According to PBEsol, Cd3SeTe2 (space group Imm2) has a unit-cell volume of 381.6 Å³, a number of atoms in the cell of 12 and a volume per atom of 31.80 Å³. At the HISS level, RuNiMgGa (space group F-43m) shows a unit-cell volume of 208.3 Å³, a number of atoms in the cell of 16 and a volume per atom of 13.02 Å³. According to r2SCAN, ScNi5 (space group P6/mmm) has a unit-cell volume of 74.94 Å³ and a number of atoms in the cell of 6. According to HSE06, Mo3WN2 (space group Pmm2) has a unit-cell volume of 70.53 Å³, a number of formula units Z of 1 and a volume per atom of 11.76 Å³. According to r²SCAN+rVV10, Ba2Mn3As3F (space group P4/nmm) has a unit-cell volume of 401.0 Å³ and a number of atoms in the cell of 18. At the r2SCAN level, La3Mg2Zn7 (space group R-3m) shows a unit-cell volume (hexagonal axes, 36 atoms) of 746.6 Å³. At the r²SCAN-L level, Fe4HfSi3 (space group P4/mmm) shows a unit-cell volume (8 atoms) of 91.88 Å³. According to r2SCAN, ZnCdSn3O8 (space group Cm) has a unit-cell volume (26 atoms) of 338.7 Å³. According to r²SCAN+U, Bi7Mo7O30 (space group R3) has a unit-cell volume (hexagonal axes, 132 atoms) of 1789 Å³. According to r2SCAN, W4CrFePtCu (space group P21/m) has a unit-cell volume (Z = 4) of 471.7 Å³. According to PET-MAD-S 1.6 (machine-learned potential), ordered Cs0.5Rb0.5LiHgTe2 (space group Cmm2) has a unit-cell volume (20 atoms) of 721.4 Å³. At the r²SCAN+rVV10 level, ZrMoS2Te2 (space group P-6m2) shows a unit-cell volume of 144.0 Å³ and a number of atoms in the cell of 6.